Calculated properties

trigonal TiTa$_{2}$Nb$_{3}$N$_{6}$ (P3m1, #156); GGA-PBEsol; B$_{0}$ 333 GPa
cubic ScMgCuAg (F-43m, #216); r²SCAN; B$_{0}$ 84 GPa
MgIn5Se8 (F-43m); r2SCAN+rVV10; B$_{0}$ 58 GPa
orthorhombic IF$_{3}$ (Pnma, #62); r2SCAN+rVV10; B$_{0}$ 24 GPa
rhombohedral ordered Cd$_{0.75}$Zn$_{0.25}$S$_{0.25}$Te$_{0.75}$ (R3m, #160); GGA-PBEsol; B$_{0}$ 47 GPa
tetragonal RhPdZnAl (P4mm, #99); PET-MAD-S 1.6 (machine-learned potential); B$_{0}$ 154 GPa
orthorhombic LaRuC$_{2}$ (Amm2, #38); r²SCAN; B$_{0}$ 155 GPa
tetragonal YPd$_{5}$As (P4/mmm, #123); r²SCAN; B$_{0}$ 145 GPa
tetragonal YTiP (P4/nmm, #129); r²SCAN; B$_{0}$ 106 GPa
FeCoAs2 (P21/m); r²SCAN; B$_{0}$ 130 GPa
rhombohedral Mg$_{2}$Co$_{3}$As (R-3m, #166); r²SCAN; B$_{0}$ 119 GPa
Sc6AlSb2 (P-62m); r²SCAN; B$_{0}$ 73 GPa
orthorhombic Cu$_{2}$Sc$_{2}$O$_{5}$ (Pna2$_{1}$, #33); r²SCAN; B$_{0}$ 156 GPa
hexagonal Mn$_{3}$Ir (P6$_{3}$/mmc, #194); r²SCAN; B$_{0}$ 136 GPa
tetragonal Dy$_{5}$Au$_{2}$Sb (I4/mcm, #140); r²SCAN; B$_{0}$ 71 GPa
monoclinic Mn$_{2}$V$_{3}$O$_{8}$ (C2/m, #12); r²SCAN; B$_{0}$ 152 GPa
tetragonal LaW$_{2}$SiGeC (P4mm, #99); GGA-PBEsol; B$_{0}$ 185 GPa
rock-salt ZrC (Fm-3m); PET-OMat, Reuss's bound at 300 K, on a structure that the potential relaxed and DFT didn't; B$_{0}$ 207 GPa; vs experimental value: bulk modulus = 214.2 GPa (NaCl type (B1), 298 K, sample density 6.118 g/cm3)
orthorhombic GdMgBO$_{4}$ (Pnma, #62); r²SCAN; B$_{0}$ 174 GPa
monoclinic YInSe$_{3}$ (P2$_{1}$/m, #11); r²SCAN; B$_{0}$ 25 GPa
Cr6Co3NiSi2C2 (R-3m); r²SCAN; B$_{0}$ 226 GPa
Zn3Ga12Al (P-1); r²SCAN; B$_{0}$ 63 GPa
tetragonal ZrPtCu (I4mm, #107); r²SCAN; B$_{0}$ 169 GPa
BaSiO3 (P21/c); r²SCAN; B$_{0}$ 74 GPa